We ran r2SCAN+rVV10 on La6As5Te [#12] and found that its density of states at the Fermi level is 0.21 per eV per atom.